DFT-PBE gives CsNbCl₆ (#182) a magnetic moment of 0.00 μB per formula unit.

SCAN predicts that NiPt (#166) has a magnetic moment of 1.2 μB per formula unit.

DFT-r2SCAN predicts that BiHf₂NbO₈ (#1) has a magnetic moment of 0.00 μB per formula unit.

r²SCAN+D4 gives CdC₂N₂H₁₀Cl₄ (#14) a magnetic moment of 0.00 μB per formula unit.

DFT-r2SCAN gives Cs₃TeO₄I (#156) a magnetic moment of 0.00 μB per formula unit.

vdW-DF3-opt2 predicts that Ba₈Zr₃TiSe₂S₁₄ (#99) has a magnetic moment of 0.00 μB per formula unit.

r²SCAN+rVV10 gives In₂Sn₂O₅ (#164) a magnetic moment of 0.00 μB per formula unit.

optB86b-vdW gives TlAlF₆ (#148) a magnetic moment of 0.00 μB per formula unit.

DFT-r2SCAN gives Nb₂OsIrSn₂ (#160) a magnetic moment of 0.00 μB per formula unit.

DFT-r2SCAN predicts that Sc₂PdSi₂ (#127) has a magnetic moment of 0.00 μB per formula unit.

r²SCAN+rVV10 predicts that SrPu₄S₈ (#12) has a magnetic moment of 18.00 μB per formula unit.

optB88-vdW+U predicts that SrBiFeTiO₆ (#146) (remark: not the ground state) has a magnetic moment of 5.0 μB per formula unit.

DFT-PBEsol gives CaMgCo₄ (#216) (remark: another spin order may be lower) a magnetic moment of 5.51 μB per formula unit.

r²SCAN+rVV10 gives Sr₄Ir (#64) a magnetic moment of 0.17 μB per formula unit.

DFT-r2SCAN gives Co₄Fe₅Ge₃O₁₆ (#8) a magnetic moment of 0.00 μB per formula unit.

DFT-r2SCAN predicts that CeThO₄ (#141) has a magnetic moment of 0.00 μB per formula unit.

DFT-PBEsol gives Mo₂CrN (#194) (remark: another spin order may be lower) a magnetic moment of 1.03 μB per formula unit.

DFT-r2SCAN gives double perovskite Ba₂MoNiO₆ (#225) (remark: not the ground state) a magnetic moment of 2.0 μB per formula unit.

DFT-r2SCAN gives AgSbSO₂F₆ (#14) a magnetic moment of 0.00 μB per formula unit.

DFT-r2SCAN predicts that La₄Fe₃O₁₂ (#2) has a magnetic moment of 0.00 μB per formula unit.

DFT-r2SCAN gives Tm3RhO6 (R-3) (remark: 4f moments left out) a magnetic moment of 0.00 μB per formula unit.

DFT-PBE gives LuCoGe₃ (#65) a magnetic moment of 0.00 μB per formula unit.

DFT-r2SCAN gives Ti₅Ge₄ (#92) a magnetic moment of 0.00 μB per formula unit.

r²SCANh gives double perovskite Ba₂MnWO₆ (#225) a magnetic moment of 0.00 μB per formula unit.

optB86b-vdW predicts that CsMo2O6 (Fd-3m) (remark: another spin order may be lower) has a magnetic moment of 0.94 μB per formula unit.

r²SCAN+rVV10 predicts that LiMnAs (#62) has a magnetic moment of 0.00 μB per formula unit.

DFT-PBE gives KPrGeSe₄ (#4) (remark: 4f moments left out) a magnetic moment of 0.00 μB per formula unit.

r²SCAN+U predicts that PuCl₃ (#176) has a magnetic moment of 5.0 μB per formula unit.

DFT-r2SCAN gives CdAlAsSe (P3m1) a magnetic moment of 0.00 μB per formula unit.

DFT-r2SCAN gives Sr₂IrTaO₆ (#87) a magnetic moment of 0.00 μB per formula unit.

DFT (LDA) predicts that Fe5Pt4Pd (P4/mmm) (remark: another spin order may be lower) has a magnetic moment of 16.49 μB per formula unit.

DFT-r2SCAN predicts that Bi₄O₇ (#4) has a magnetic moment of 0.00 μB per formula unit.